First-principles data

| crystal | space group | theory | refractive index at 589 nm (at 32° from c) | refractive index at 589 nm (at 40° from a) | refractive index at 589 nm (along b) |
|---|---|---|---|---|---|
| C₁₀H₅Ag₂N₃O₄ | Cc | r2SCAN+rVV10 shifted to the HSE06 gap | 1.65 | 2.16 | 2.17 |